Simulation summary

Crystal	Symmetry	Theory	Result
SrMnSb2	Pnma	r2SCAN	unit cell volume (Z = 4) 457.4 Å³
TaMo₃	Fm-3m	PET-OMAD-S (machine-learned potential)	unit cell volume (16 atoms) 252.8 Å³
BiCdO₂Cl	Pnma	HSE06+D3	unit cell volume (Z = 4) 398.0 Å³
CuBS2	R3c	r2SCAN+rVV10	unit cell volume (hexagonal axes, Z = 18) 1248 Å³